{"formula": "tetragonal AlPt2MgCa", "sg": "I-4m2", "xc": "r2SCAN", "unscreened plasma energy of free electrons [eV]": 5.64, "least unscreened plasma energy over polarisations [eV]": 5.37, "lowest plasmon [eV]": 9.93, "plasmonic quality −ε1/ε2 at 633 nm": 0.59, "sunlight absorbed by an opaque piece [%]": 35, "daylight through a 10 nm film [%]": 38}
{"formula": "Au8InGe2", "sg": "C2/m", "xc": "r2SCAN", "unscreened plasma energy of free electrons [eV]": 5.09, "least unscreened plasma energy over polarisations [eV]": 4.87, "lowest plasmon [eV]": 10.67, "plasmonic quality −ε1/ε2 at 633 nm": 0.78, "sunlight absorbed by an opaque piece [%]": 26, "daylight through a 10 nm film [%]": 20}